First-principles data

crystal; symmetry; system; method; result
CF-type CaAl2O4; -; p-type conduction; r2SCAN+SOC; "highest power factor normalised by the relaxation time at 300 K 7.6 ×10¹⁰ W/(m K² s); highest power factor normalised by the relaxation time at 600 K 16 ×10¹⁰ W/(m K² s); highest power factor normalised by the relaxation time at 900 K 22 ×10¹⁰ W/(m K² s)"
cubic spinel Ge3N4; -; Si_N defect, reservoirs: phases into which the host would decompose; r2SCAN with HSE06 band edges; "formation energy at the VBM for charge state +2 4.65 eV; formation energy at the VBM for charge state +1 6.35 eV; formation energy at the VBM for charge state -1 12.44 eV"
KHIF; Cm; -; r2SCAN+rVV10; average volume per atom 23.8 Å3/atom
tetragonal TmNi4P2; P4_2/mnm; -; r2SCAN meta-GGA; "electron occupation of the 5d subshell per thulium atom 2.5; electron occupation of the 3d subshell per nickel atom 8.8; DOS-weighted average of E − E_F over occupied Ni 3d states -2.23 eV; electron occupation of the 3p subshell per phosphorus atom 3.8; DOS-weighted average of E − E_F over occupied P 3p states -5.16 eV"